[DFT (r2SCAN)] Ta3PtN [#221]: lowest ω_opt(Γ) (< 0 if imaginary) = 87.26 cm⁻¹
[hybrid DFT (HSE06)] SrBi2O6 [#162], (10-10) plane strained biaxially by +4.5%, remaining dimensions unchanged: lowest ω_opt(Γ) (< 0 if imaginary) = 66.94 cm⁻¹
[DFT (r2SCAN)] Sc4Au6LiCu [#107]: lowest ω_opt(Γ) (< 0 if imaginary) = 38.89 cm⁻¹
[DFT (r2SCAN)] Be2ZnSSe2 [Cmc21]: lowest ω_opt(Γ) (< 0 if imaginary) = 84.61 cm⁻¹
[PET-OMAD-S (machine-learned potential)] CdZn3S4 [#160], at 3 gigapascals: lowest ω_opt(Γ) (< 0 if imaginary) = 38.38 cm⁻¹
[DFT (PBEsol)] TaMoN [#129]: lowest ω_opt(Γ) (< 0 if imaginary) = 111.9 cm⁻¹
[DFT (PBEsol)] Sc3CoIn2 [P4/mmm], -2.4% biaxial strain in the (110) plane: lowest ω_opt(Γ) (< 0 if imaginary) = 73.72 cm⁻¹
[MACE-MPA-0 (machine-learned potential)] VMoF6 [#148], +2.25% uniaxial deformation along [11-20], cell otherwise fixed: lowest ω_opt(Γ) (< 0 if imaginary) = 100.9 cm⁻¹
[hybrid DFT (HSE06)] Ti2ZrVGe2 [P-4m2], -0.5% biaxial strain in the (001) plane: lowest ω_opt(Γ) (< 0 if imaginary) = 116.8 cm⁻¹
[HSEsol] PTe [#139]: lowest ω_opt(Γ) (< 0 if imaginary) = -119.2 cm⁻¹
[MACE-MPA-0 (machine-learned potential)] ZrV2Al2 [#127]: lowest ω_opt(Γ) (< 0 if imaginary) = 52.39 cm⁻¹
[DFT (PBEsol)] CsAlS2 [C2/c], +1.6% uniaxial strain along [010]: lowest ω_opt(Γ) (< 0 if imaginary) = 36.50 cm⁻¹, mean high-frequency relative permittivity = 3.595, directionally averaged long-wavelength refractive index = 1.896
[CHGNet 0.3.0 (machine-learned potential)] Cu2GeS3 [Imm2], +2.4% uniaxial strain along [001]: lowest ω_opt(Γ) (< 0 if imaginary) = 32.73 cm⁻¹
[DFT (r2SCAN)] scheelite-type BaMoO4 [I41/a], +1.5% biaxial strain in the (001) plane, other dimensions held: lowest ω_opt(Γ) (< 0 if imaginary) = 78.75 cm⁻¹, mean high-frequency relative permittivity = 3.309, directionally averaged long-wavelength refractive index = 1.819, ne − no = -0.008
[Stillinger-Weber (force field)] Cd3Hg2STe4 [P1]: lowest ω_opt(Γ) (< 0 if imaginary) = 38.83 cm⁻¹
[DFT (r2SCAN)] BaSn2O3 [C2/c], +2.25% shear strain between [001] and [010]: lowest ω_opt(Γ) (< 0 if imaginary) = 36.93 cm⁻¹, mean high-frequency relative permittivity = 5.401, directionally averaged long-wavelength refractive index = 2.324
[PET-OMAD-S (machine-learned potential)] RbLi2AsBr6 [#148]: lowest ω_opt(Γ) (< 0 if imaginary) = 40.10 cm⁻¹
[SevenNet-l3i5 (machine-learned potential)] CsNaK2I4 [#10]: lowest ω_opt(Γ) (< 0 if imaginary) = 17.14 cm⁻¹
[DFT (PBEsol)] BeZn3Se2Te2 [#25]: lowest ω_opt(Γ) (< 0 if imaginary) = 48.11 cm⁻¹, mean high-frequency relative permittivity = 7.950, directionally averaged long-wavelength refractive index = 2.820
[DFT (r2SCAN)] ScSbSe [#129], +3% [001] uniaxial strain: lowest ω_opt(Γ) (< 0 if imaginary) = 47.67 cm⁻¹
[MACE-MPA-0 (machine-learned potential)] Ba2ZnO2Br2 [C2/m]: lowest ω_opt(Γ) (< 0 if imaginary) = 37.96 cm⁻¹
[DFT (r2SCAN)] BeMg2Se2Te [#156]: lowest ω_opt(Γ) (< 0 if imaginary) = 46.48 cm⁻¹
[DFT (r2SCAN)] Pb5SSe3Te [I4mm], -0.75% uniaxial strain along [001]: lowest ω_opt(Γ) (< 0 if imaginary) = -61.63 cm⁻¹
[HSEsol] RbLiCu2Br4 [I222]: lowest ω_opt(Γ) (< 0 if imaginary) = 26.25 cm⁻¹
[GFN1-xTB (tight binding)] anti-CdI2-type dititanium oxide: lowest ω_opt(Γ) (< 0 if imaginary) = 155.8 cm⁻¹
[DFT (r2SCAN)] Cu2ZnPbS2Se2 [Fmm2], on the lattice of Cu2ZnGeS2Se2: lowest ω_opt(Γ) (< 0 if imaginary) = 44.60 cm⁻¹
[HISS] nickel titanium [#51], at the lattice parameters of TiPd: lowest ω_opt(Γ) (< 0 if imaginary) = -236.8 cm⁻¹
[DFT (r2SCAN)] LuMnNO [#123] (remark: not the ground state): lowest ω_opt(Γ) (< 0 if imaginary) = 112.6 cm⁻¹
[PET-OMat-S (machine-learned potential)] BaSrCdAs2 [#36], -3% biaxial strain parallel to (001): lowest ω_opt(Γ) (< 0 if imaginary) = 59.18 cm⁻¹
[hybrid DFT (HSE06)] CsMgSbBr6 [#149], at 3 gigapascals: lowest ω_opt(Γ) (< 0 if imaginary) = -26.43 cm⁻¹
[DFT (PBEsol)] Hf2W3 [R-3m], on the lattice of Ti2W3: lowest ω_opt(Γ) (< 0 if imaginary) = 140.0 cm⁻¹
[DFT (r2SCAN)] MnFeAl2 [#225]: lowest ω_opt(Γ) (< 0 if imaginary) = 152.3 cm⁻¹